Simulation summary

We ran r²SCAN+rVV10 on SrYAgTe3 (space group P21/m, no. 11) and found that its shear modulus is 19.5 GPa, its Young's modulus is 50.2 GPa, its Poisson ratio is 0.29, its density is 5.89 g/cm³, its hydrostatic bulk modulus is 38.6 GPa and its universal anisotropy index is 1.2.

We ran r2SCAN on NaPb2S3 (space group Immm) and found that its shear modulus is 25 GPa and its Young's modulus is 63 GPa.